LiTaO3 (space group Pnma), at 3 GPa
functional: HSE06+BSE
refractive index at 589 nm with excitons: 2.286
observed: LiTaO3 (R3c) at ambient pressure: refractive index = 2.175 (single crystal, at 589 nm)